Simulation summary

Q: What does r²SCAN+rVV10 give for barium copper telluride (BaCuTe2) (P2_1/c, no. 14)?
A: The atomic volume is 29.4 Å^3/atom.

Q: What does r²SCAN+U+rVV10 give for SnVCl6 (P-31c)?
A: The formation energy relative to the convex hull is 0.0 meV atom⁻¹, the density is 3.18 g/cm^3 and the SOC-corrected formation energy is -1.338 eV/atom.

Task: estimate the r²SCAN+rVV10 result for αII-VO5P.
Answer: elastic stiffness C11 235 GPa, elastic stiffness C12 11.8 GPa, elastic stiffness C13 8.1 GPa, elastic stiffness C33 46.2 GPa, elastic stiffness C44 27.4 GPa and elastic stiffness C66 78.8 GPa

Task: estimate the DFT (r2SCAN) result for the (100) facet of titanium ruthenium oxide (TiRuO4) (Cmmm, no. 65).
Answer: E_surf 0.88 J m-2

Q: What does DFT (r2SCAN) give for scandium ruthenium gallium germanide (Sc3Ru3GaGe2) (P-62m, no. 189)?
A: The ρ × λ (worst axis) is 81.7 ×10⁻¹⁶ Ω m².

Q: What does r²SCAN+rVV10 give for C6H4CdN6O8Pb2 (C2/c, no. 15)?
A: The Pb 6s orbital occupancy per atom is 1.9, the occupied Pb 6s band center relative to the valence band maximum is -5.04 eV, the Pb 6p orbital occupancy per atom is 1.0, the occupied Pb 6p band center relative to the valence band maximum is -3.07 eV, the Cd 4d orbital occupancy per atom is 10 and the occupied Cd 4d band center relative to the valence band maximum is -6.47 eV.

Q: What does PET-OMAD-S (machine-learned potential) give for Ba4PBiO (I4mm, no. 107)?
A: The K0 is 34 GPa.

Task: estimate the optPBE-vdW result for MgNi2P2 (I4/mmm).
Answer: ΔEf -0.52 eV/atom

Q: What does r²SCAN+rVV10 give for SnSr2SeS3 (Ama2, no. 40)?
A: The formation energy relative to the convex hull is 42 meV atom⁻¹, the cohesive energy is 4.35 eV/atom, the density is 4.02 g/cm^3 and the SOC-corrected formation energy is -1.597 eV/atom.

Task: estimate the r²SCAN+rVV10 result for monoclinic ZnAs2(100) covered by orthorhombic ScSi(010).
Answer: shortest distance across the interface 2.26 Å and interfacial dipole energy -1.70 eV

Task: estimate the r²SCAN with spin–orbit coupling result for manganese tin molybdenum oxide (MnSnMoO6) (P4_2nm, no. 102).
Answer: magneto-crystalline anisotropy energy density K_MCA 0.75 MJ/m³, magnetic anisotropy energy (MAE) 0.23 meV per magnetic atom, anisotropy field Ba 3.2 T, magnetic hardness parameter 1.67, BH_max limit 67 kJ/m³ and μ₀M_spin 0.58 T

Task: estimate the DFT (r2SCAN) result for intermetallic Fe2RuIr (Fm-3m, no. 225).
Answer: density 12.75 g/cm^3, cohesive energy 5.77 eV/atom and DOS at the Fermi level 0.476 per eV per atom